trigonal In2Te (P-3m1, no. 164) was studied in PBEsol, where its conventional cell volume equals 88.91 Å³ and its number of atoms in the cell equals 3.

monoclinic Si2TeS3 (P21, no. 4) was studied in r2SCAN+rVV10, where its unit-cell volume equals 318.6 Å³, its number of formula units Z equals 2 and its volume per atom equals 26.55 Å³.